DFT results

TiPt8 (I4/mmm, tetragonal), (100) facet, 12.4 Å film / DFT (PBEsol) (remark: doubtful) / mean density of states in a window of roughly ±0.2 eV centred on E_F 1.102 states/eV per atom
KV2(P2O7)2 (P-1, triclinic) / r²SCAN+U / V 3d partial density of states at the Fermi level per eV per V atom 1.01 / P 3p partial density of states at the Fermi level per eV per P atom 0.010 / O 2p partial density of states at the Fermi level per eV per O atom 0.038
Ba2Pd2SiGe5 (Amm2, orthorhombic), +1.2% shear strain between [010] and [100] / DFT (PBEsol) / average nearest-neighbor distance 2.675 angstrom / min. Pd–1NN distance 2.464 angstrom / maximum first-shell Pd–neighbour separation r_max 2.545 angstrom
Ta6Cu8Be15 (Fm-3m, cubic), (100) facet / DFT (r2SCAN) / γ_surf 2.76 J/m^2
K2EuGeSe5 (P21/c, monoclinic) / r²SCAN+rVV10 / nearest-neighbour Ge–Se distance 2.34 angstrom / NN Se–Se separation 2.54 angstrom / nearest-neighbour Eu–Se distance 3.06 angstrom / nearest-neighbour K–Se distance 3.14 angstrom
ZrCuSn (P63mc), (11-20) surface, 4.4 Å film / HISS (remark: doubtful: it includes the strain energy of another functional's geometry) / γ_surf 1.40 J/m^2
SrBiNpO6 (P-31c, trigonal) / DFT (r2SCAN) / Bi 6s orbital occupancy per atom 1.8 / Bi 6s-band center vs. VBM (occupied states) -7.18 eV / Bi 6p orbital occupancy per atom 1.2 / Bi 6p-band center vs. VBM (occupied states) -3.38 eV / Np 6d orbital occupancy per atom 1.7 / Np 6d-band center vs. VBM (occupied states) -3.24 eV
TiNb4 (I4/m, tetragonal) / r²SCAN with the coupling to phonons / γ (r2SCAN) 48.43 mJ/(mol K²)
Ni2GeSi (P21) / vdW-DF (remark: doubtful: it relaxed to a cell whose proportions differ from the given one's by over 8%) / volume 13.7 A^3/atom
MgCu2-type BaPd2 / DFT (r2SCAN) / bare Drude plasma energy 2.00 eV / lowest-energy plasmon 8.06 eV / interband transition threshold 0.31 eV / fraction of incident sunlight absorbed by an opaque specimen 51 % / VLT (10 nm film) 23 % / avg. Im ε_inter for λ from 800 to 2500 nm 17
Cs3AuPo (P63/m, hexagonal) / r²SCAN+rVV10 / Cs 5p orbital occupancy per atom 6.0 / centroid of the occupied Cs 5p PDOS (E_F = 0) -10.94 eV / Au 5d orbital occupancy per atom 9.8 / centroid of the occupied Au 5d PDOS (E_F = 0) -4.40 eV / Po 6p orbital occupancy per atom 5.3 / centroid of the occupied Po 6p PDOS (E_F = 0) -2.59 eV
NbMnAu2 (P4/mmm) / DFT (r2SCAN) / max. atomic-sphere spin moment m_s 4.19 μB
K2SrSnCl6 (R3, rhombohedral) / DFT (PBEsol) / lattice parameter a 7.576 angstrom / cell parameter along the c axis 19.09 angstrom
Zr3GeO8 (I-42m), (001) surface / HSE06, as a correction to r²SCAN+rVV10 / surface HSE06 ionisation potential (IP) 8.71 eV / EA (HSE06, most stable surface) 2.97 eV
La2CuZn4Si3 (P-4m2, tetragonal) / DFT (r2SCAN) / reflectivity (450 nm) 53 % / reflectivity (550 nm) 53 % / reflectivity (633 nm) 54 % / reflectivity (650 nm) 54 %
hollandite-type MnO2 / r²SCAN+U / Néel temperature T_N 106 K / magnetic transition temperature from mean-field theory (MFT) 158 K / magnon bandwidth W 34 meV / maximum magnon velocity v_max 5.2 km/s [experiment: Néel temperature 24.5 K (α, bulk)]
CuScHfS4 (Imma, orthorhombic), V_{S} defect, site 8i at 0.24 0.25 0.01 / r²SCAN with HSE06 band edges (remark: further charges may be stable) / (2+/+) thermodynamic transition level above the valence band edge 0.87 eV / (2+/+) thermodynamic transition level below the conduction band edge 0.03 eV / (+/0) thermodynamic transition level above the valence band edge 0.89 eV / donor ionization energy (+/0) 0.01 eV
NiPdO3 (C2/c) / hybrid DFT (HSE06) / calculated electronic band gap 1.71 eV
KVHSe2O7 (P21/m, monoclinic) / r²SCAN+U / electron DOS effective mass 8.0 m₀ / effective density of states for electrons at T = 300 K 5.6e+20 cm^-3 / energy offset of the next same-spin conduction band 0.02 eV / hole eff. mass 31 m₀ / valence-band density-of-states effective mass 14 m₀ / 300 K effective density of valence-band states N_V 1.4e+21 cm^-3
Cd5OS4 (I-4m2, tetragonal) / DFT (r2SCAN) (remark: without LO-TO splitting) / maximum zone-center phonon frequency (no LO-TO splitting) 368 cm-1
CaMg3Pd (Pnma) / DFT (r2SCAN) / plasma energy ħω_p 4.50 eV / r.m.s. Fermi speed 6.24 ×10⁵ m/s / bulk resistivity × electron mean free path 16.3 ×10⁻¹⁶ Ω m² / min. plasma freq. 3.99 eV / highest plasma frequency ω_p in any direction 4.81 eV / ρλ along the most favorable axis 14.3 ×10⁻¹⁶ Ω m²
Ba5Sr7 (C2/m, monoclinic) / DFT (r2SCAN) / mean Ba Bader volume 55.5 Å^3 / mean Sr Bader volume 62.1 Å^3
Mn2ZnC (P63/mmc, hexagonal) / PBEsol+DMFT at 600 K with a fixed double counting, paramagnetic / calculated paramagnetic-phase band gap from dynamical mean-field theory 0.0 eV / max. local √⟨m_z²⟩ (DMFT) 2.55 μB / long-time local moment from DMFT 1.82 μB
TaTiCrRu (P4mm) / MACE-MPA-0 (machine-learned potential) / wavenumber of the lowest-lying optical phonon at the Brillouin zone centre (negative if imaginary) 116.4 cm-1
BaMg9Pt2 (I41/amd, tetragonal) / DFT (r2SCAN) (remark: metallic, and in good metals electrons carry most of the heat) / Pugh ratio (K/G) 2.40 / longitudinal sound velocity 4.03 km/s / transverse sound velocity 2.08 km/s / mean sound speed 2.33 km/s / Debye temp. 247 K / lower limit of lattice thermal conductivity 0.58 W/(m K)
CaV4O10 (Pmm2, orthorhombic) / r²SCAN+U (remark: without LO-TO splitting) / maximum zone-center phonon frequency (no LO-TO splitting) 1062 cm-1
Rb2PdBr5 (P4/mmm) / hybrid DFT (HSE06) / calculated electronic band gap 0.27 eV
B2PSb (C2/m, monoclinic) / RPA@r²SCAN (remark: doubtful: it includes the strain energy of another functional's geometry) / ΔE_f 0.87 eV per atom
Ac2N2Se (C2/c, monoclinic) / r²SCAN shifted to the HSE06 gap / zero-frequency electronic refractive index 2.67 / ε_inf 7.15 / index of refraction at 589 nm 2.90 / birefringence in the long-wavelength limit 0.078 / double refraction for 589 nm light 0.161 / direct-transition absorption onset at α = 1 × 10⁴ cm⁻¹ 1.78 eV
NiCu9 (Cm, monoclinic) / DFT (r2SCAN) / lattice parameter a 15.47 angstrom / length of lattice vector b 2.525 angstrom / cell parameter along the c axis 6.000 angstrom / volumetric mass density 9.213 g/cc / average nearest-neighbor distance 2.507 angstrom / conventional unit-cell parameter β 104.1 degrees
KGdTe4 (P4/nbm), (100) surface, 6.7 Å film / DFT (PBEsol) / maximum local spin moment 6.968 μB
Hf3RhIr2 (P4/mmm) / DFT (r2SCAN) (remark: metallic, and in good metals electrons carry most of the heat) / Pugh ratio (K/G) 3.99 / longitudinal sound velocity 4.14 km/s / transverse sound velocity 1.79 km/s / mean sound speed 2.03 km/s / Debye temp. 233 K / lower limit of lattice thermal conductivity 0.64 W/(m K)